First-principles data

## MgAu₃B (#38)
hybrid DFT (HSE06) results
unit cell volume (10 atoms): 165.1 Å³

## MoCu₃Te₄ (#215)
DFT-PBEsol results
unit cell volume (8 atoms): 191.9 Å³

## Ni2Pt4Si3 (Amm2)
DFT-PBEsol results
volume of the unit cell (Z = 2): 243.0 Å³
volume per atom: 13.50 Å³

## ScGa₂AlN₄ (#111)
DFT-PBEsol results
unit-cell volume (8 atoms): 94.63 Å³

## HfMn₂As₂ (#139)
hybrid DFT (HSE06) results
unit cell volume: 145.1 Å³
number of atoms in the cell: 10
volume per atom: 14.51 Å³

## NiAgCu₂ (#160)
DFT-PBEsol results
conventional cell volume (hexagonal axes, Z = 3): 150.3 Å³

## K₂ZrGe₂O₇ (#15)
r²SCAN+rVV10 results
cell volume V (48 atoms): 682.6 Å³

## ideal β-cristobalite GeO2 (Fd-3m)
DFT (LDA) results
conventional cell volume: 477.6 Å³
number of formula units Z: 8